Calculated properties

UO2 (Fm-3m) | r2SCANh (remark: in its own antiferromagnetic order) | magnetic moment 0.00 μB per atom
monoclinic SiSe$_{2}$ (P2$_{1}$/c, no. 14), Si self-interstitial | HSE06 | transition level above valence band (+2/0) 1.14 eV | transition level below conduction band (+2/0) 2.10 eV | transition level above valence band (0/-1) 2.63 eV | transition level below conduction band (0/-1) 0.62 eV | transition level above valence band (-1/-2) 2.80 eV | transition level below conduction band (-1/-2) 0.44 eV
monoclinic Nb$_{2}$Se(100)/rhombohedral InBO$_{3}$(10$\bar{1}$1) | r2SCAN+rVV10 | shortest distance across 1.97 Å | interface dipole 0.19 eV
cubic Cd$_{3}$Al$_{2}$Si$_{3}$O$_{12}$ (Ia$\bar{3}$d, no. 230) | r2SCAN | vibrational free energy (50 K) 84 meV/atom | vibrational free energy (100 K) 83 meV/atom | vibrational free energy (200 K) 76 meV/atom | vibrational free energy (298 K) 63 meV/atom | vibrational free energy (600 K) -9 meV/atom | vibrational free energy (1000 K) -157 meV/atom
tetragonal La$_{3}$Pd$_{12}$Sn (P4/mmm, no. 123) | r2SCAN | unscreened plasma energy of free electrons 3.26 eV | least unscreened plasma energy over polarisations 2.75 eV | lowest plasmon 9.96 eV | sunlight absorbed by an opaque piece 50 % | daylight through a 10 nm film 22 % | width of hyperbolic range 0.00 eV
monoclinic In$_{2}$Ga$_{3}$PSb$_{4}$ (Cm, no. 8), neutral vacant Sb site (next to 3 Ga and 1 In), 30-atom cell, from the pure elements | r2SCAN (remark: doubtful) | formation energy 2.53 eV
Y2RuPt3Ge4 (P-4m2) | r2SCAN | electrons per atom (filled shells, Y 4d) 2.0 | band centre from the Fermi level (filled shells, Y 4d) -2.87 eV | electrons per atom (filled shells, Ru 4d) 7.5 | band centre from the Fermi level (filled shells, Ru 4d) -2.40 eV | electrons per atom (filled shells, Pt 5d) 8.9 | band centre from the Fermi level (filled shells, Pt 5d) -4.33 eV
tetragonal TiAu$_{4}$ (I4/m, no. 87) | MACE-MPA-0 (machine-learned potential) | lowest optical phonon at the zone centre (negative if imaginary) 58.13 cm⁻¹